Calculated properties

r2SCAN meta-GGA gives hexagonal InCdMg6 [No. 187] a net moment of 0.00 μB/formula unit. r2SCAN meta-GGA predicts that orthorhombic RhNi2O4 [No. 74] has a total magnetic moment of 1.00 μB/formula unit. r2SCAN+rVV10 predicts that NbPdTe5 [Pmma] has a magnetic moment of 0.00 μB/formula unit. DFT (PBEsol) gives rhombohedral SnZn3Cu2Pd2 [No. 166] a magnetic moment per formula unit of 0.00 μB. r2SCAN+rVV10 predicts that orthorhombic InZnGdSe3 [No. 63] has a total magnetic moment of 0.00 μB/formula unit. r2SCAN meta-GGA gives GdNbSiN4 [Pnma] (remark: the magnetic order is undecided) a net magnetic moment of 0.00 μB per formula unit. r2SCAN meta-GGA gives HfZrB4 [P6/mmm] a net moment of 0.00 μB per formula unit. r2SCAN meta-GGA predicts that monoclinic Ir8Fe3 [No. 12] has a total spin moment per formula unit of 0.00 μB.